Computed values

When the (112) face of D022 titanium trialuminide (I4/mmm, no. 139) (sites: 2) is calculated with RPA, on RPBE's structures, the CO adsorption energy E_ads calculated within the random-phase approximation (RPA) is -1.12 eV.